Calculated properties

Compound; Theory; Remark; Result
F-43m AlP(111)A on F-43m AlAs(111)B, fit 4; r2SCAN+rVV10; -; "W_sep 2.86 J/m2; smallest atom-to-atom distance between the two slabs 2.40 Å; interfacial dipole step Δ_dip -0.52 eV"
I4/mmm NbGa3(112) on F-43m ZnS(110), fit 2; r2SCAN+rVV10; this method failed a lab check: work of separation; W_sep 0.909 J/m2
Ta3N5(011) with a Pt(001) overlayer; r2SCAN+rVV10; this method failed its lab check; "W_sep 2.15 J/m2; metal–substrate work of adhesion Wa (not exceeding 2σ_metal) 2.15 J/m2; contact angle 98 °"
Pnnm OsAs2(010) on C2/m Ga4GeO8(20-1), fit 2; r2SCAN+rVV10; -; "W_sep 0.648 J/m2; shortest nearest-neighbour distance across the interface 2.24 Å; interface dipole (ID) -1.42 eV"
Fm-3m RbH(110) on top of Cc Cu2SiS3(010); r2SCAN+rVV10; -; "W_sep 0.875 J/m2; shortest nearest-neighbour distance across the interface 1.50 Å; interface dipole (ID) -1.74 eV"
P63/mmc Cr2AlC(0001) on I-43d Bi4Ge3O12(100); r2SCAN+rVV10; this method failed a lab check: work of separation; W_sep 2.62 J/m2
P6_3/mmc Ti2AlC(0001) on top of F-43m InP(110), fit 3; r2SCAN+rVV10; this method failed a lab check: work of separation; W_sep 3.02 J/m2
P4/nmm ZrSiS(001) on top of Pmc2_1 AlGaN2(010) [wurtzite (10-10)]; r2SCAN+rVV10; this method failed a lab check: work of separation; W_sep 0.729 J/m2
I-42m Cu2CdGeSe4(001) on top of Pbca PdS2(001); r2SCAN+rVV10; -; "W_sep 0.532 J/m2; shortest nearest-neighbour distance across the interface 2.24 Å; interface dipole (ID) -0.0915 eV"
P6_3mc AlN(11-20) on top of Pnma BeAl2O4(101); r2SCAN+rVV10; -; "W_sep 1.73 J/m2; shortest nearest-neighbour distance across the interface 1.61 Å; interface dipole (ID) 0.969 eV"
KCl(110) with a Mo(110) overlayer; r2SCAN+rVV10; this method failed a lab check: a work of adhesion's change between two substrates; "W_sep 0.59 J/m2; metal–substrate work of adhesion Wa (not exceeding 2σ_metal) 0.59 J/m2; contact angle 146 °"
Fd-3m ScNi2(110) on top of I-42d CdSnAs2(110); r2SCAN+rVV10; this method failed a lab check: work of separation; W_sep 2.62 J/m2
Fm-3m NdS(100) on top of Fm-3m TaC(100); r2SCAN+rVV10; -; "W_sep 1.07 J/m2; shortest nearest-neighbour distance across the interface 2.68 Å; work function difference (NdS minus TaC) -1.32 eV"
Pm-3m PrHg(110) on F-43m BAs(110); r2SCAN+rVV10; this method failed a lab check: work of separation; W_sep 1.81 J/m2
Pd2Si(0001) with an Au(001) overlayer; r2SCAN+rVV10; -; "W_sep 2.68 J/m2; metal–substrate work of adhesion Wa (not exceeding 2σ_metal) 2.68 J/m2; contact angle 22 °; film–substrate separation 1.89 Å"
Pm-3m KNiF3(100) on top of R-3m LiCoO2(10-14); r2SCAN+rVV10; -; "W_sep 2.03 J/m2; shortest nearest-neighbour distance across the interface 1.98 Å; interface dipole (ID) -0.01 eV"